Simulation summary

r²SCAN shifted to the HSE06 gap gives Ra2Fe2OSe2F2 in I4/mmm a real part of the refractive index at 589 nm with the electric field perpendicular to c of 2.23 and an index of refraction along c at a wavelength of 589 nm of 2.08.